[DFT-r2SCAN] tetragonal La4TaN5 (I4): bulk modulus B = 123 GPa
[DFT-r2SCAN] tetragonal Gd2ReO5 (P4/n): bulk modulus B = 145 GPa
[rVV10] HfZrTiTe6 (P312): bulk modulus B = 31 GPa
[DFT-r2SCAN] trigonal BaPdCr2O8 (P-3): bulk modulus B = 29 GPa
[DFT-r2SCAN] pyrite-type cobalt phosphosulfide: bulk modulus B = 159 GPa
[SevenNet-0 (machine-learned potential)] trigonal Ta2V4C3 (P3m1): bulk modulus B = 177 GPa
[DFT-r2SCAN] tetragonal Ta2WRh (P4/mmm): bulk modulus B = 255 GPa
[DFT-r2SCAN] orthorhombic Cu4Au3Al (Immm): bulk modulus B = 156 GPa
[PET-MAD-S 1.6+D3(BJ) (machine-learned potential)] tetragonal KH4WNS4 (I-4): bulk modulus B = 14 GPa
[DFT-r2SCAN] tetragonal Sc4PdAg3 (P4/mmm): bulk modulus B = 96 GPa
[r²SCAN+rVV10] triclinic MnSn4O4(PO4)5 (P1): bulk modulus B = 54 GPa
[DFT-PBEsol] tetragonal W2RuPt (P4/mmm): bulk modulus B = 333 GPa
[DFT-r2SCAN] monoclinic Fe4AlGe (C2/m): bulk modulus B = 152 GPa
[DFT-r2SCAN] monoclinic ScSbO3 (C2/c): bulk modulus B = 74 GPa
[DFT-r2SCAN] orthorhombic V6GaSi (Amm2): bulk modulus B = 174 GPa
[DFT-r2SCAN] hexagonal LaRu6Ge3Si (P-6m2): bulk modulus B = 202 GPa